When KZnNpO₅ (C2/c, No. 15) is calculated with r2SCAN, the Np 5f electron count per atom (filled states) is 3.5, the occupied Np 5f band centre relative to the VBM is -2.14 eV, the O 2p electron count per atom (filled states) is 4.7 and the occupied O 2p band centre relative to the VBM is -2.21 eV.